DFT results

Cmcm DyCl3(001) on P4/nmm BiOCl(001)
functional: r2SCAN+rVV10
work of separation: 0.153 J/m²
shortest distance across: 3.39 Å
interface dipole: -0.113 eV

Zr$_{4}$Cd [I4/mmm]
functional: hybrid DFT (HSE06)
formation energy: -0.04 eV per atom

Pt$_{5}$Au [P$\bar{6}$2m], on the lattice of Pt5Cu
functional: DFT (r2SCAN)
elastic constant C33: 465.2 GPa
elastic constant C44: 40.81 GPa
Poisson's ratio (Hill average): 0.427
longitudinal speed of sound in a polycrystal: 4.261 km/s
transverse speed of sound in a polycrystal: 1.524 km/s
elastic Debye temperature: 209.7 K

chalcopyrite AgAlSe2 [I-42d], Sr on Ag's site
functional: hybrid DFT (HSE06)
remark: further charges may be stable
transition level above valence band (+1/0): 2.27 eV
transition level below conduction band (+1/0): 0.03 eV

Ag$_{2}$SiO$_{3}$(011)/CoF$_{2}$(100), fit 2
functional: r2SCAN+rVV10 with HSE06 band edges
valence offset (film less substrate): 0.972 eV
conduction offset (film less substrate): -1.98 eV

MnRhPt$_{6}$ [P4/mmm]
functional: DFT (r2SCAN)
calculated band gap: 0.00 eV

HfTi$_{2}$NiPd$_{3}$As$_{4}$ [Pm]
functional: DFT (r2SCAN)
states at the Fermi level: 0.14 per eV per atom

ScV$_{4}$Mn$_{5}$ [P4/mmm]
functional: DFT (r2SCAN)
resistivity times mean free path along worst axis: 40.5 ×10⁻¹⁶ Ω m²
spin polarisation of current: 71 %

Ca$_{2}$Pd$_{2}$Al [Fdd2]
functional: DFT (r2SCAN)
resistivity times mean free path along worst axis: 45.3 ×10⁻¹⁶ Ω m²

SrIn2Se4 [Fddd], Se on In's site, site 32h at 0.09 0.0 0.95
functional: r2SCAN+rVV10 with HSE06 band edges
remark: further charges may be stable
transition level above valence band (-1/-3): 2.19 eV
transition level below conduction band (-1/-3): 0.36 eV

HfVB$_{2}$ [Amm2]
functional: DFT (r2SCAN)
mean Bader basin volume (Hf): 12.6 Å³
mean Bader basin volume (V): 10.7 Å³
mean Bader basin volume (B): 10.4 Å³

Bi(BF$_{4}$)$_{3}$ [P6$_{3}$/m]
functional: DFT (r2SCAN)
electronic permittivity: 2.12
ionic permittivity: 6.93
refractive index: 1.45
birefringence: 0.032
reflectance below the gap: 0.034
electronic polarisability: 12.9 Å³ per formula unit

Li$_{2}$Mo$_{3}$S$_{4}$ [P1]
functional: r2SCAN shifted to the HSE06 gap
calculated onset above band gap: 0.13 eV
onset of direct absorption at 10 per μm: 2.40 eV
direct absorption at 589 nm: 0.00 per μm
efficiency of an ideal solar cell 0.5 μm thick by direct absorption: 15.4 %

CGa$_{4}$Cl$_{6}$O [R3m]
functional: DFT (LDA)
hole mass (harmonic mean over directions): 1.133 m_e

SrRhCuH$_{6}$ [P312]
functional: DFT (r2SCAN)
electron effective mass: 0.73 electron masses

Sr2IrNbO6 [#11]
functional: DFT (r2SCAN)
energy above hull: 31 meV/atom
cohesive energy: 6.01 eV/atom
density: 7.30 g/cm³
formation energy with spin-orbit coupling: -2.597 eV/atom